DFT results

crystal  symmetry  functional  remark  result
rhombohedral LiYS2  R-3m, #166  r²SCAN  -  unit cell volume (hexagonal axes) 243.8 Å³; number of atoms in the cell 12
trigonal La4Ir11  P-3m1, #164  revTPSS  -  unit cell volume (15 atoms) 274.5 Å³
alpha-InI3O9  -  SevenNet-0 (machine-learned potential)  -  unit cell volume 445.5 Å³; number of atoms in the cell 26; volume per atom 17.13 Å³
hexagonal Sc2AlN  P63/mmc, #194  optB86b-vdW  -  unit cell volume (Z = 2) 128.3 Å³
ZnInGaSe3Te  P1  PET-OMAD-S+D3(BJ) (machine-learned potential)  -  unit cell volume 178.5 Å³; number of formula units Z 1
tetragonal CaTiPt2Al  I-4m2, #119  GGA-PBEsol  -  unit cell volume (Z = 2) 189.2 Å³
tetragonal CsLaMo2O8  P4/nnc, #126  r²SCAN  -  unit cell volume 414.5 Å³; number of formula units Z 2
BaNiO2  Cmcm  r²SCAN+rVV10  -  unit cell volume (16 atoms) 250.9 Å³
rhombohedral SbNbN2Cl2  R3m, #160  PBE+D3(BJ)  -  unit cell volume (hexagonal axes) 312.6 Å³; number of formula units Z 3; volume per atom 17.37 Å³
tetragonal Sr2MnO3F  P4/nmm, #129  r²SCAN+U  -  unit cell volume (Z = 2) 193.1 Å³
trigonal Ru3As2  P-3m1, #164  PET-OMAD-S (machine-learned potential)  -  unit cell volume 74.99 Å³; number of formula units Z 1; volume per atom 15.00 Å³
rhombohedral palladium dioxide (PdO2)  R-3m, #166  LDA+U  -  unit cell volume (hexagonal axes, 9 atoms) 100.0 Å³
tetragonal Cr8Co  I4/mmm, #139  MEAM (force field)  -  unit cell volume (18 atoms) 211.4 Å³
hexagonal WSiC2  P63mc, #186  r²SCAN  -  unit cell volume (Z = 2) 93.09 Å³
triclinic C14H20MnN2O10  P-1, #2  HSE06+D3(BJ)  -  unit cell volume 426.8 Å³; number of atoms in the cell 47
hexagonal Ni2Mo3O8  P63mc, #186  GGA-PBEsol  doubtful: a label or description may not fit the structure that was computed  unit cell volume 285.5 Å³; number of formula units Z 2